Computed values

We ran r2SCAN+rVV10 on the Ba₂HfS₂Se₂ (100) surface (#139) (12.3 Å film) and found that its surface electron affinity is 3.57 eV.